When monoclinic MgBe2SeS2 (Cc) is calculated with SG4, the cell volume is 419.1 Å³ and the number of atoms in the cell is 24.
When hexagonal ZrIrAs (P-62m) is calculated with GGA-PBEsol, the conventional cell volume (9 atoms) is 147.5 Å³.
We ran r2SCAN meta-GGA on orthorhombic MnAlSi2 (Pnma) and found that its unit cell volume is 210.9 Å³, its number of formula units Z is 4 and its volume per atom is 13.18 Å³.
We ran r2SCAN meta-GGA on trigonal Y2Sc3Se5 (P3m1) and found that its cell volume V (20 atoms) is 438.0 Å³.
When cubic ScFeRu2 (Fm-3m) is calculated with r2SCAN meta-GGA, the volume of the unit cell is 232.8 Å³ and the number of atoms in the cell is 16.
We ran GGA-PBE on monoclinic CuIn2Al3O8 (Cm) and found that its cell volume is 319.5 Å³ and its number of atoms in the cell is 28.
When hexagonal SrCuGe (P6_3/mmc) is calculated with r2SCAN meta-GGA, the unit cell volume is 140.2 Å³ and the number of formula units Z is 2.
We ran HSE06 hybrid DFT on tetragonal Ca2IrInN (P4/mmm) and found that its conventional cell volume (5 atoms) is 100.2 Å³.
When tetragonal Hf2Ge (I4/mcm) is calculated with r2SCAN meta-GGA, the unit-cell volume (Z = 4) is 230.3 Å³.
When L10 iron palladium is calculated with r2SCAN meta-GGA, the cell volume is 27.38 Å³ and the number of formula units Z is 1.
When trigonal LiRuF6 (P312) is calculated with MACE-MPA-0 (machine-learned potential), the cell volume V is 104.3 Å³ and the number of atoms in the cell is 8.
When tetragonal Ti2CoCu (P4/mmm) is calculated with GGA-PBEsol, the cell volume is 53.27 Å³, the number of formula units Z is 1 and the volume per atom is 13.32 Å³.
When monoclinic La6As3TeSe2 (C2/m) is calculated with r2SCAN+rVV10, the unit-cell volume (24 atoms) is 713.0 Å³ and the volume per atom is 29.71 Å³.
We ran r2SCAN meta-GGA on monoclinic Cu8HfTa7O24 (P2) and found that its volume of the unit cell (40 atoms) is 553.6 Å³.
We ran DFT-LDA on hexagonal CO2 (carbon dioxide) (P6_422) and found that its unit cell volume (Z = 3) is 71.25 Å³.
We ran GGA-PBE on LiMgIn4 (P4/mmm) and found that its volume of the unit cell (Z = 2) is 286.2 Å³ and its volume per atom is 23.85 Å³.